DFT results

With DFT (r2SCAN), we obtain for SrCo2Ga (space group P63/mmc) an energy above hull of 116 meV/atom, a cohesive energy of 3.66 eV/atom, a states at Fermi level of 0.34 per eV per atom, an unenhanced Sommerfeld coefficient of 3.24 mJ/(mol K²) and a density of 5.62 g/cm³. With PBEsol+DMFT, we obtain for Ru₂GaAl (space group #123) an electronic heat capacity coefficient γ of 9.624 mJ/(mol K²). With r2SCAN+rVV10, we obtain for Sr2NiCu (space group P63/mmc) an energy above hull of 24 meV/atom, a cohesive energy of 3.24 eV/atom, a states at Fermi level of 0.80 per eV per atom, an unenhanced Sommerfeld coefficient of 7.56 mJ/(mol K²) and a density of 4.20 g/cm³. Calculations on Pd₃Al (space group #71) with PBEsol+DMFT yield an electronic heat capacity coefficient γ of 2.984 mJ/(mol K²). With DFT (r2SCAN), we obtain for Ba₂Ga₂Sn₃ (space group #12) an energy above hull of 64 meV/atom, a cohesive energy of 3.36 eV/atom, a states at Fermi level of 0.34 per eV per atom, an unenhanced Sommerfeld coefficient of 5.53 mJ/(mol K²), a density of 5.87 g/cm³ and a formation energy with spin-orbit coupling of -0.566 eV/atom. With r2SCAN, harmonic, we obtain for CsPt₂Sn (space group #194) a ratio of the lowest phonon gap's upper edge to its lower (1 if there is no gap) by r2SCAN of 1.14, a zero-point energy by r2SCAN of 16.5 meV per atom and a vibrational entropy at 298 K by r2SCAN of 206.0 J/(mol K). Calculations on Sr₂Rh₂O₇ (space group #227) with DFT (r2SCAN) yield an energy above hull of 79 meV/atom, a cohesive energy of 4.73 eV/atom, a states at Fermi level of 0.54 per eV per atom, an unenhanced Sommerfeld coefficient of 14.0 mJ/(mol K²) and a density of 5.76 g/cm³. With PBEsol+DMFT, we obtain for SrNbAsO₂ (space group #123) an electronic heat capacity coefficient γ of 0.335 mJ/(mol K²).